DFT results

| Formula | Space group | Functional | Calculated band gap including spin-orbit coupling [eV] |
|---|---|---|---|
| AuLa$_2$Si | Amm2 | DFT (r2SCAN) | 0.00 |
| IrCo$_5$Te$_{12}$ | C2/m | hybrid DFT (HSE06) | 0.00 |
| Mo$_2$Ta$_3$ | I4/mmm | DFT (r2SCAN) | 0.00 |
| PtTa$_2$Te$_6$ | C2/m | hybrid DFT (HSE06) | 0.00 |